Calculated properties

## W4S3Se5 (P3m1)
GFN1-xTB (tight binding) results
cell volume V: 217.3 Å³
number of formula units Z: 1

## SrCuYS3 (Cmcm)
DFT (r2SCAN) results
cell volume V (24 atoms): 522.9 Å³

## BaMg2PtSi (I4mm)
r2SCAN+rVV10 results
cell volume V (10 atoms): 231.2 Å³

## IrSi3 (P63mc)
revPBE+D3 results
cell volume V: 117.9 Å³
number of formula units Z: 2